Calculated properties

Calculations on LiV₃O₈ (#11) with LAK yield a unit cell volume of 272.4 Å³ and a number of formula units Z of 2.

Calculations on Cd₃ZnS₂Se₂ (#6) with DFT (PBEsol) yield a unit-cell volume of 198.1 Å³ and a number of formula units Z of 1.

With DFT (r2SCAN), we obtain for MgSrAu₂Zn₂ (#164) a cell volume of 126.4 Å³, a number of atoms in the cell of 6 and a volume per atom of 21.07 Å³.

Calculations on wolframite-type ScTaO4 (P2/c) with DFT-LDA yield a unit-cell volume of 135.9 Å³ and a number of formula units Z of 2.

With r2SCAN+rVV10, we obtain for KCu2Se2 (C2/m) a cell volume (20 atoms) of 471.8 Å³ and a volume per atom of 23.59 Å³.

With DFT (r2SCAN), we obtain for Co₄Pt₅Cd (#123) a unit-cell volume (Z = 1) of 140.7 Å³.

Calculations on FeNi₄Zn₃ (#123) with DFT (r2SCAN) yield a volume of the conventional unit cell of 92.32 Å³ and a number of formula units Z of 1.

With DFT (PBEsol), we obtain for rock-salt TaC (Fm-3m) a volume of the unit cell (Z = 4) of 87.49 Å³ and a volume per atom of 10.94 Å³.